First-principles data

We ran r2SCAN on MoGe2 [P6222] and found that its magnitude of CQ(Ge) is 28.8 MHz and its position of the highest-frequency peak in the germanium NQR spectrum is 4.50 MHz.

When TiNb5Ru10B4 [P4/m, No. 83] is calculated with r2SCAN, the magnitude of CQ(B) is 0.103 MHz and the position of the highest-frequency peak in the boron NQR spectrum is 0.059 MHz.

We ran r²SCAN+rVV10 on CsK4AuAs2 [P63/mmc, No. 194] and found that its magnitude of CQ(As) is 65.5 MHz and its position of the highest-frequency peak in the arsenic NQR spectrum is 32.8 MHz.

When C9H8ClCoN3O3 [Cc, No. 9] is calculated with r²SCAN+rVV10, the magnitude of CQ(Cl) is 9.44 MHz and the position of the highest-frequency peak in the chlorine NQR spectrum is 5.43 MHz.

When La2Ir2Ge2C [C2/m, No. 12] is calculated with r2SCAN, the magnitude of CQ(Ge) is 47.0 MHz, the position of the highest-frequency peak in the germanium NQR spectrum is 7.62 MHz, the Vzz(C) is -3.38 ×10²¹ V/m² and the carbon electric field gradient (EFG) asymmetry parameter is 0.00.

When ordered Sr0.25Ca0.75Zn [P4/mmm, No. 123] is calculated with r2SCAN, the magnitude of CQ(Zn) is 2.10 MHz and the position of the highest-frequency peak in the zinc NQR spectrum is 0.589 MHz.

We ran r2SCAN on ScZn2In [Cmcm, No. 63] and found that its magnitude of CQ(Zn) is 9.09 MHz, its position of the highest-frequency peak in the zinc NQR spectrum is 2.71 MHz, its Vzz(In) is 11.3 ×10²¹ V/m², its indium electric field gradient (EFG) asymmetry parameter is 0.39, its magnitude of CQ(In) is 210 MHz and its position of the highest-frequency peak in the indium NQR spectrum is 34.6 MHz.

When TlZnCrCl6 [P312, No. 149] is calculated with r²SCAN+U+rVV10, the magnitude of CQ(Cl) is 21.5 MHz and the position of the highest-frequency peak in the chlorine NQR spectrum is 11.7 MHz.

When ordered Hf2In0.5Ga0.5P [P-6m2, No. 187] is calculated with r2SCAN, the magnitude of CQ(Ga) is 53.3 MHz, the position of the highest-frequency peak in the gallium NQR spectrum is 26.6 MHz, the Vzz(P) is 0.69 ×10²¹ V/m² and the phosphorus electric field gradient (EFG) asymmetry parameter is 0.00.

When CaMg2Ga6 [P6/mmm, No. 191] is calculated with r2SCAN, the magnitude of CQ(Mg) is 1.36 MHz, the position of the highest-frequency peak in the magnesium NQR spectrum is 0.409 MHz, the Vzz(Ga) is 7.82 ×10²¹ V/m², the gallium electric field gradient (EFG) asymmetry parameter is 0.68, the magnitude of CQ(Ga) is 32.3 MHz and the position of the highest-frequency peak in the gallium NQR spectrum is 17.4 MHz.

We ran r²SCAN+rVV10 on (O2)Bi2F7 [C2/m, No. 12] and found that its magnitude of CQ(O) is 7.33 MHz and its position of the highest-frequency peak in the oxygen NQR spectrum is 2.07 MHz.

When Cu2AlCrO4 [P-3m1, No. 164] is calculated with r²SCAN+U, the magnitude of CQ(Al) is 4.28 MHz, the position of the highest-frequency peak in the aluminum NQR spectrum is 1.28 MHz, the Vzz(Cr) is 0.93 ×10²¹ V/m², the chromium electric field gradient (EFG) asymmetry parameter is 0.41, the magnitude of CQ(Cr) is 3.38 MHz and the position of the highest-frequency peak in the chromium NQR spectrum is 1.74 MHz.

We ran r2SCAN on La2CoZnC [P4/mmm, No. 123] and found that its magnitude of CQ(Co) is 111 MHz, its position of the highest-frequency peak in the cobalt NQR spectrum is 23.7 MHz, its Vzz(Zn) is -0.74 ×10²¹ V/m², its zinc electric field gradient (EFG) asymmetry parameter is 0.15, its magnitude of CQ(Zn) is 2.17 MHz and its position of the highest-frequency peak in the zinc NQR spectrum is 0.649 MHz.

We ran r²SCAN+U on SrAcCoO4 [Ama2, No. 40] and found that its magnitude of CQ(Co) is 110 MHz, its position of the highest-frequency peak in the cobalt NQR spectrum is 23.0 MHz, its Vzz(Ac) is -13.4 ×10²¹ V/m² and its actinium electric field gradient (EFG) asymmetry parameter is 0.15.

We ran r2SCAN on Sc2Zn2Al [Immm, No. 71] and found that its magnitude of CQ(Zn) is 5.45 MHz, its position of the highest-frequency peak in the zinc NQR spectrum is 1.62 MHz, its Vzz(Al) is 0.84 ×10²¹ V/m², its aluminum electric field gradient (EFG) asymmetry parameter is 0.00, its magnitude of CQ(Al) is 2.98 MHz and its position of the highest-frequency peak in the aluminum NQR spectrum is 0.894 MHz.

We ran r2SCAN on NiPd3Ga2 [Ibam, No. 72] and found that its magnitude of CQ(Ga) is 18.1 MHz and its position of the highest-frequency peak in the gallium NQR spectrum is 9.11 MHz.

We ran r2SCAN on ScZr4N [C2/c, No. 15] and found that its magnitude of CQ(N) is 0.282 MHz and its position of the highest-frequency peak in the nitrogen NQR spectrum is 0.244 MHz.

When Ba2Au6GaSi2 [R-3m] is calculated with r2SCAN, the magnitude of CQ(Ga) is 31.6 MHz, the position of the highest-frequency peak in the gallium NQR spectrum is 15.8 MHz, the Vzz(Si) is 0.50 ×10²¹ V/m² and the silicon electric field gradient (EFG) asymmetry parameter is 0.00.

When SrZnPdF6 [P312, No. 149] is calculated with r2SCAN, the magnitude of CQ(Zn) is 1.73 MHz, the position of the highest-frequency peak in the zinc NQR spectrum is 0.519 MHz, the Vzz(F) is -6.78 ×10²¹ V/m² and the fluorine electric field gradient (EFG) asymmetry parameter is 0.52.

We ran r²SCAN+rVV10 on CsBaAcBr6 [P-31c, No. 163] and found that its magnitude of CQ(Ba) is 17.7 MHz, its position of the highest-frequency peak in the barium NQR spectrum is 8.85 MHz, its Vzz(Ac) is 3.82 ×10²¹ V/m², its actinium electric field gradient (EFG) asymmetry parameter is 0.00, its Vzz(Br) is -4.46 ×10²¹ V/m² and its bromine electric field gradient (EFG) asymmetry parameter is 0.84.

When CaY2VO6 [P1, No. 1] is calculated with r²SCAN+U, the magnitude of CQ(V) is 7.66 MHz and the position of the highest-frequency peak in the vanadium NQR spectrum is 1.64 MHz.

When Ba2Ir3InSn4 [P-4m2, No. 115] is calculated with r2SCAN, the magnitude of CQ(In) is 129 MHz and the position of the highest-frequency peak in the indium NQR spectrum is 21.4 MHz.

We ran r²SCAN+rVV10 on Rb2CdPH [P21/m, No. 11] and found that its magnitude of CQ(H) is 0.029 MHz and its position of the highest-frequency peak in the hydrogen NQR spectrum is 0.023 MHz.

When K2VBr2F4 [Fmmm] is calculated with r²SCAN+U, the magnitude of CQ(V) is 12.5 MHz, the position of the highest-frequency peak in the vanadium NQR spectrum is 2.68 MHz, the Vzz(Br) is 22.5 ×10²¹ V/m², the bromine electric field gradient (EFG) asymmetry parameter is 0.19, the magnitude of CQ(Br) is 168 MHz and the position of the highest-frequency peak in the bromine NQR spectrum is 84.6 MHz.

We ran r²SCAN+rVV10 on C10H20I2N2O2Si2 [P21/c, No. 14] and found that its magnitude of CQ(I) is 317 MHz and its position of the highest-frequency peak in the iodine NQR spectrum is 93.5 MHz.

We ran r²SCAN+rVV10 on KLiHgBr4 [P21/m, No. 11] and found that its magnitude of CQ(Li) is 0.024 MHz and its position of the highest-frequency peak in the lithium NQR spectrum is 0.012 MHz.

When Mg2CoCr3S8 [R-3m, No. 166] is calculated with r2SCAN, the magnitude of CQ(Co) is 4.98 MHz, the position of the highest-frequency peak in the cobalt NQR spectrum is 1.07 MHz, the Vzz(Cr) is -1.39 ×10²¹ V/m², the chromium electric field gradient (EFG) asymmetry parameter is 0.86, the magnitude of CQ(Cr) is 5.04 MHz and the position of the highest-frequency peak in the chromium NQR spectrum is 2.81 MHz.

We ran r2SCAN on Li3Cu4F12 [Im-3, No. 204] and found that its magnitude of CQ(Cu) is 3.21 MHz, its position of the highest-frequency peak in the copper NQR spectrum is 1.61 MHz, its Vzz(F) is 12.5 ×10²¹ V/m² and its fluorine electric field gradient (EFG) asymmetry parameter is 0.41.

We ran r2SCAN on SrCu2P2 [I4/mmm, No. 139] and found that its magnitude of CQ(Cu) is 1.20 MHz, its position of the highest-frequency peak in the copper NQR spectrum is 0.598 MHz, its Vzz(P) is 10.1 ×10²¹ V/m² and its phosphorus electric field gradient (EFG) asymmetry parameter is 0.00.

We ran r2SCAN on Ca2Ni2Ga [Immm, No. 71] and found that its magnitude of CQ(Ni) is 17.5 MHz, its position of the highest-frequency peak in the nickel NQR spectrum is 8.81 MHz, its Vzz(Ga) is 8.23 ×10²¹ V/m², its gallium electric field gradient (EFG) asymmetry parameter is 0.44, its magnitude of CQ(Ga) is 34.0 MHz and its position of the highest-frequency peak in the gallium NQR spectrum is 17.6 MHz.

We ran r²SCAN+rVV10 on ordered Rb0.5K0.5S [P-62m, No. 189] and found that its magnitude of CQ(K) is 0.161 MHz and its position of the highest-frequency peak in the potassium NQR spectrum is 0.083 MHz.

We ran r2SCAN on CuAl2 [I4/mmm, No. 139] and found that its magnitude of CQ(Al) is 0.872 MHz and its position of the highest-frequency peak in the aluminum NQR spectrum is 0.262 MHz.